[r2SCAN+rVV10 shifted to the HSE06 gap] C14H17NO3 (Cc, monoclinic): refractive index at 589 nm (at 25° from c) = 1.63, refractive index at 589 nm (along b) = 1.83, refractive index at 589 nm (at 31° from a) = 1.88
[r2SCAN+U shifted to the HSE06 gap] MnO(SO4) (P-1, triclinic): refractive index at 589 nm (at 25° from c) = 2.02, refractive index at 589 nm (at 30° from b) = 2.17, refractive index at 589 nm (at 56° from a) = 2.24